According to r2SCAN, Ho2CdGe2 (P4/mbm) has a bulk modulus of 84 GPa. According to r2SCAN+rVV10, Ba4AlAs4 (P42/nmc) has a reflectance (450 nm) of 27 %, a reflectance (550 nm) of 25 %, a reflectance (633 nm) of 26 % and a reflectance (650 nm) of 25 %.